Simulation summary

## lanthanum iron germanide LaFe2Ge2 (I4/mmm)
r²SCAN results
unit cell volume: 171.7 Å³
number of atoms in the cell: 10

## Tb-Zn compound TbZn2 (Imma)
GGA-PBE results
cell volume V (Z = 4): 243.2 Å³

## LaSc7In8F48 (R-3)
r²SCAN0 results
unit cell volume (hexagonal axes): 3116 Å³
number of formula units Z: 3
volume per atom: 16.23 Å³

## ScSbO4 (Cmmm)
PET-OMat-S+D3(BJ) (machine-learned potential) results
unit cell volume (Z = 2): 144.3 Å³